{"compound": "Cu2CdGeSe3S", "space_group": "Cm", "method": "r²SCAN", "r2SCAN-BTE κ_l ∥ a at 300 K [W m⁻¹ K⁻¹]": 4.41, "BTE-calculated b-direction phonon thermal conductivity κ_ph at 300 K in r2SCAN [W m⁻¹ K⁻¹]": 3.91, "r2SCAN BTE lattice thermal conductivity along c at 300 K [W m⁻¹ K⁻¹]": 4.04, "κ-weighted median phonon MFP (r2SCAN, BTE, 300 K) [nm]": 160.3, "isotopically pure average lattice thermal conductivity at 300 K (r2SCAN, BTE) [W m⁻¹ K⁻¹]": 4.01, "r2SCAN four-phonon scattering fraction for heat-carrying modes at 300 K [%]": 15.2}
{"compound": "ordered Zr0.5Ti0.5S3", "space_group": "Pm", "method": "HSE06+D3", "average volume per atom [A^3/atom]": 19.8}
{"compound": "monoclinic Zn3Mo2O9(001) covered by eulytite-type Bi4Ge3O12(100)", "method": "r2SCAN+rVV10 with HSE06 band edges", "valence band offset E_v(Bi4Ge3O12) − E_v(Zn3Mo2O9) [eV]": 0.04}
{"compound": "Ba3Rh4Sn4", "space_group": "I-43m", "method": "r²SCAN", "mean atoms-in-molecules (AIM) charge on Ba [e]": 1.21, "mean atoms-in-molecules (AIM) charge on Rh [e]": -0.80, "mean atoms-in-molecules (AIM) charge on Sn [e]": -0.10}
{"compound": "ZrFeNi", "space_group": "Imma", "method": "r²SCAN", "plasma frequency ω_p [eV]": 1.90, "r.m.s. Fermi speed [×10⁵ m/s]": 1.44, "product of electrical resistivity ρ and carrier mean free path λ [×10⁻¹⁶ Ω m²]": 21.4, "smallest principal plasma frequency [eV]": 1.69, "maximum Drude plasma frequency [eV]": 2.19, "resistivity–mean free path product along the best axis [×10⁻¹⁶ Ω m²]": 16.6}
{"compound": "Bi2Ge2O7", "space_group": "Fd-3m", "method": "HSE06", "calculated minimum direct band gap [eV]": 4.46, "calculated E_gap with SO coupling [eV]": 3.42, "ρ [g/cm^3]": 8.62, "energy above the convex hull of competing phases [meV/atom]": 131}
{"compound": "NaFe(PO4)F", "space_group": "Pbcn", "method": "r2SCAN+U shifted to the HSE06 gap", "n_a(589 nm)": 1.70, "refractive index along the b axis at 589 nm": 1.71, "refractive index at 589 nm for light polarized along c": 1.70}
{"compound": "Sr4CaTe5", "space_group": "I4/mmm", "method": "r2SCAN+rVV10", "Sr RMS displacement per axis at 0 K [Å]": 0.045, "Ca RMS displacement per axis at 0 K [Å]": 0.058, "Te RMS displacement per axis at 0 K [Å]": 0.041}
{"compound": "Ba3GeI2", "space_group": "Fddd", "method": "r2SCAN+rVV10", "single-crystal elastic constant C11 [GPa]": 37.5, "single-crystal elastic constant C12 [GPa]": 8.0, "single-crystal elastic constant C13 [GPa]": 21.5, "single-crystal elastic constant C22 [GPa]": 50.3, "single-crystal elastic constant C23 [GPa]": 7.3, "single-crystal elastic constant C33 [GPa]": 39.8}
{"compound": "intermetallic La3Ga", "space_group": "Pm-3m", "method": "r²SCAN", "CIELAB lightness": 87, "CIELAB a*": -1, "colour coordinate b*": 2, "chroma C*": 2}
{"compound": "Sr3Mn2FeO9", "space_group": "P-3m1", "method": "r2SCAN+U", "root mean square atomic displacement (O, ∥ c, 298 K) [Å]": 0.083, "square root of the mean-square displacement (MSD) of O along an axis normal to c at 298 K [Å]": 0.083}
{"compound": "sodium calcium lutetium fluoride NaCaLuF6", "space_group": "Imm2", "method": "HSEsol", "calculated E_gap [eV]": 8.98}
{"compound": "Zr3Te2", "space_group": "I4/mmm", "method": "r2SCAN+rVV10", "single-crystal elastic constant C11 [GPa]": 149, "single-crystal elastic constant C12 [GPa]": 79.4, "single-crystal elastic constant C13 [GPa]": 17.4, "single-crystal elastic constant C33 [GPa]": 50.2, "single-crystal elastic constant C44 [GPa]": 24.2, "single-crystal elastic constant C66 [GPa]": 93.2}
{"compound": "intermetallic V3W6Mo2", "space_group": "C2/m", "method": "r²SCAN", "calculated E_gap [eV]": 0.00}
{"compound": "GeMoO2", "space_group": "P2/c", "method": "HSE06", "calculated E_gap [eV]": 0.00}
{"compound": "scandium titanium vanadium oxide Sc2TiVO6", "space_group": "R3", "method": "r2SCAN+U and HSE06", "largest squared electromechanical coupling factor for thickness-shear vibration [%]": 0.9, "maximum effective transverse piezoelectric coefficient e_31,f [C/m2]": 0.38, "largest energy harvesting figure of merit e_31,f²/ε [GPa]": 0.82}